Crystal, Symmetry, Case, Method, Remark, Result, experimental value
ordered AlP₀.₅As₀.₅, P3m1, -, GW (G0W0@PBE), -, calculated smallest valence-to-conduction band gap at the same k-point 2.672 eV, -
NbBiSiO₆, P312, -, DFT-r2SCAN, -, crystallographic density D_x 6.49 g/cm^3; decomposition energy ΔE_d (compound minus competing phases) 123 meV atom⁻¹; cohesion energy 5.80 eV/atom, -
hexagonal VSi₂, -, -, DFT-PBE, -, ΔH_f -0.48 eV/atom, formation enthalpy = -30 kcal/mol (298 K)
Si-I, -, -, DFT-PBEsol, -, a 5.432 Å; crystallographic density D_x 2.328 g/cm^3; mean nearest-neighbor separation 2.352 Å; shortest bond length from Si to its first coordination sphere 2.352 Å; largest Si–ligand distance in the first coordination shell 2.352 Å, "a = 5.431 Å (cubic (FCC lattice)), density = 2.33 g/cm³ (cubic, 298 K)"
ScSe₂S, Cmcm, -, vdW-DF3-opt2, -, magnetic moment 0.00 μ_B/atom, -
TiNiSi, F-43m, -, DFT (LDA), -, electron band mass 0.85 m₀, -
ordered Cd₀.₅Hg₀.₅Se₀.₅Te₀.₅, P3m1, -, DFT (LDA), without LO-TO splitting, highest-frequency Γ mode without LO–TO splitting 182 cm⁻¹, -
cristobalite-type BAsO₄, I-4, pressure: 9 GPa, DFT-r2SCAN, -, electron band mass 0.61 m₀, -
Heusler ZrPd2Al, Fm-3m, -, DFT-PBEsol, without LO-TO splitting, highest-frequency Γ mode without LO–TO splitting 244 cm⁻¹, -
CaCl2, Pbcn, -, r2SCAN+rVV10, -, crystallographic density D_x 2.26 g/cm^3; decomposition energy ΔE_d (compound minus competing phases) 8 meV atom⁻¹; cohesion energy 4.41 eV/atom, "CaCl2 (Pnnm): cohesive energy = 1217.4 kJ/mol (298 K, standard enthalpy of atomisation); CaCl2 (hydrophilite, Pnnm): density = 2.15 g/cm³"
Nb₂Si₂CN, P4mm, -, DFT-PBEsol, -, frequency of the lowest Γ-point optical mode (negative values denote imaginary frequencies) 146.1 cm⁻¹, -
MnTlO₄, Pnma, -, r2SCAN+U, -, magnetic moment 0.00 μ_B/atom, -
cubic LaH₃, -, -, r2SCAN+rVV10, -, crystallographic density D_x 5.50 g/cm^3; cohesion energy 3.51 eV/atom, density = 5.36 g/cm³ (face-centred cubic)
monoclinic Ga₂Se₃, -, -, DFT-PBE, -, crystallographic density D_x 4.76 g/cm^3; decomposition energy ΔE_d (compound minus competing phases) -14 meV atom⁻¹; cohesion energy 3.21 eV/atom, Ga2Se3 (phase not stated): cohesive energy = 3.37 eV per atom (heats of formation)
Sr2CeO4, Pbam, -, the RPA on formation and cohesion (on PBEsol's orbitals), -, random-phase-approximation (RPA) formation energy -3.29 eV/atom, -
BeMg₃Se₄, I-42m, -, DFT-HSE06, -, ΔH_f -1.26 eV/atom, -